hybrid DFT (HSE06) predicts that TiSnO4 (I41/amd) has a conventional cell volume of 287.9 Å³, a number of atoms in the cell of 24 and a volume per atom of 12.00 Å³.
hybrid DFT (HSE06) predicts that Ra2CaH2O2 (I4/mmm, No. 139) has a conventional cell volume of 288.3 Å³ and a number of atoms in the cell of 14.
PET-OMat-S (machine-learned potential) predicts that Sc2Mn2RuSn (C2/m, No. 12) has a conventional cell volume of 200.4 Å³, a number of formula units Z of 2 and a volume per atom of 16.70 Å³.
DFT (PBEsol) gives TiSeTe (F-43m, No. 216) a conventional cell volume of 1153 Å³, a number of formula units Z of 16 and a volume per atom of 24.02 Å³.